First-principles data

compound, space group, theory, intensity reflection coefficient at 450 nm [%], intensity reflection coefficient at 550 nm [%], intensity reflection coefficient at 633 nm [%], intensity reflection coefficient at 650 nm [%]
rhombohedral Mo6PrSe8, #148, DFT (r2SCAN), 43, 42, 43, 43
orthorhombic Ba3Pd3Zn2, #63, DFT (r2SCAN), 41, 50, 52, 53